NaLiCN$_2$ (space group #129) / r2SCAN+rVV10 / volume of the unit cell 120.6 Å³ / number of formula units Z 2 / volume per atom 12.06 Å³
InGaSeTe (space group Pbcm) / PET-MAD-S 1.6 (machine-learned potential) / unit cell volume (16 atoms) 459.0 Å³ / volume per atom 28.69 Å³